When the potassium silver telluride KAgTe (P4/nmm) is calculated with r2SCAN+rVV10, the mass per unit volume is 5.11 g/cm^3 and the atomization energy per atom is 2.93 eV/atom.

We ran r2SCAN+rVV10 on LuWO4Cl (P-1) and found that its mass per unit volume is 6.58 g/cm^3, its energy above the lowest-energy combination of other phases is -7 meV/atom and its atomization energy per atom is 6.50 eV/atom.

When EuBrF (europium(II) fluoride bromide) (Pnma) is calculated with r2SCAN, the mass per unit volume is 6.11 g/cm^3, the energy above the lowest-energy combination of other phases is 49 meV/atom and the atomization energy per atom is 4.70 eV/atom.

When the lanthanum nickel manganese oxide La4NiMn3O12 (P-1) is calculated with r2SCAN+rVV10, the mass per unit volume is 6.93 g/cm^3, the energy above the lowest-energy combination of other phases is 1 meV/atom, the atomization energy per atom is 6.32 eV/atom and the DOS at the Fermi level is 0.06 per eV per atom.

When the calcium protactinium silicide Ca2PaSi6 (P-3m1) is calculated with r2SCAN, the mass per unit volume is 4.08 g/cm^3, the energy above the lowest-energy combination of other phases is 98 meV/atom, the atomization energy per atom is 4.65 eV/atom and the DOS at the Fermi level is 0.72 per eV per atom.

When the chromium iron boride CrFeB8 (P21/c) is calculated with PBE, the mass per unit volume is 4.40 g/cm^3, the atomization energy per atom is 6.13 eV/atom and the DOS at the Fermi level is 0.21 per eV per atom.

We ran r2SCAN on the sodium strontium bismuth fluoride NaSrBiF6 (Imm2) and found that its mass per unit volume is 5.31 g/cm^3, its energy above the lowest-energy combination of other phases is 27 meV/atom and its atomization energy per atom is 4.40 eV/atom.

We ran r2SCAN+rVV10 on Li2SbBr4 (I4/mmm) and found that its mass per unit volume is 4.10 g/cm^3, its energy above the lowest-energy combination of other phases is 162 meV/atom, its atomization energy per atom is 2.79 eV/atom and its DOS at the Fermi level is 0.13 per eV per atom.

When HgAl2S4 (I-4) is calculated with PBEsol, the mass per unit volume is 4.104 g/cm^3, the average nearest-neighbor distance ⟨dNN⟩ is 2.304 Å, the lattice parameter along the a axis is 5.508 Å, the c-axis lattice parameter is 10.21 Å and the average nearest-neighbor distance around Al (CN = 4) is 2.264 Å. In the lab, HgAl2S4 (I-4) shows a density of 4.11 g/cm³ (tetragonal, chalcopyrite type, X-ray density) and a = 5.48, c = 10.2 Å.

We ran r2SCAN+rVV10 on CuAg4Al8 intermetallic (I4mm) and found that its mass per unit volume is 5.78 g/cm^3, its energy above the lowest-energy combination of other phases is 41 meV/atom, its atomization energy per atom is 3.63 eV/atom and its DOS at the Fermi level is 0.31 per eV per atom.

When Ti2Ni5Pt intermetallic (Cmcm) is calculated with PBE, the mass per unit volume is 9.73 g/cm^3, the energy above the lowest-energy combination of other phases is -19 meV/atom, the atomization energy per atom is 5.55 eV/atom and the DOS at the Fermi level is 0.18 per eV per atom.

When the sodium zinc aluminum hydride Na2ZnAlH2 (R3m) is calculated with r2SCAN, the mass per unit volume is 2.25 g/cm^3, the atomization energy per atom is 2.07 eV/atom and the DOS at the Fermi level is 0.215 per eV per atom.